Calculated properties

Compound; Space group; Method; Remark; SHG tensor component d14 [pm/V]
C5H9N2O8Tb; C2221; r2SCAN meta-GGA; signs depend on the cell's orientation; -0.29